First-principles data

intermetallic NbNiSn (space group P63/mmc); r2SCAN; CIE L*: 75; CIELAB red-green coordinate a*: 0.00; CIE 1976 b* coordinate: 4; C*ab: 4
La3Nb2N6 (space group I4/mmm); r2SCAN; CIE L*: 62; CIELAB red-green coordinate a*: -6; CIE 1976 b* coordinate: -1; C*ab: 7
MgCd4Se5 (magnesium cadmium selenide) (space group I-4), at a temperature of 300 K; r²SCAN+rVV10; frequency below which phonons contribute 50% of κL in 100 nm grains: 30 cm^-1; frequency below which phonons contribute 90% of κL in 100 nm grains: 85 cm^-1
La2Mg16Ru (space group R3m); r2SCAN; Fermi-level density of states: 0.45 per eV per atom